Simulation summary

| Compound | Symmetry | Method | Remark | Result |
|---|---|---|---|---|
| InSiSe3 | P-31m | r²SCAN + spin-orbit coupling | - | Seebeck coefficient at zero doping and 900 K with 1/τ(E) ∝ DOS(E) -667 μV K⁻¹ |
| AsSbSe3 | P21/m | r²SCAN + spin-orbit coupling | The undoped crystal's own electrons and holes change the coefficient by 10 μV/K or more up to 10¹⁹ per cm³ at 600 K and up to 10²⁰ at 900 K, and the second set's often at heavier doping and lower temperature too. Those values, of which some even have their sign reversed, hang on the gap, and on giving electrons and holes the same relaxation time. r2SCAN usually makes a gap too narrow. HSE06 gives these bands a gap of 0.54 eV | Seebeck coefficient at zero doping and 300 K with 1/τ(E) ∝ DOS(E) -540 μV K⁻¹; Seebeck coefficient at zero doping and 600 K with 1/τ(E) ∝ DOS(E) -260 μV K⁻¹; Seebeck coefficient at zero doping and 900 K with 1/τ(E) ∝ DOS(E) -160 μV K⁻¹ |
| LaMoN3 | R3c | HSE06 + spin-orbit coupling | - | Seebeck coefficient at zero doping and 900 K with 1/τ(E) ∝ DOS(E) -154 μV K⁻¹ |
| AgAlGeTe4 | I-4 | r²SCAN + spin-orbit coupling | The undoped crystal's own electrons and holes change the coefficient by 10 μV/K or more up to 10¹⁸ per cm³ at 600 K and up to 10¹⁹ at 900 K, and the second set's often at heavier doping and lower temperature too. Those values hang on the gap, and on giving electrons and holes the same relaxation time. r2SCAN usually makes a gap too narrow. HSE06 gives these bands a gap of 0.88 eV | Seebeck coefficient at zero doping and 300 K with 1/τ(E) ∝ DOS(E) 305 μV K⁻¹; Seebeck coefficient at zero doping and 600 K with 1/τ(E) ∝ DOS(E) -32 μV K⁻¹; Seebeck coefficient at zero doping and 900 K with 1/τ(E) ∝ DOS(E) -117 μV K⁻¹ |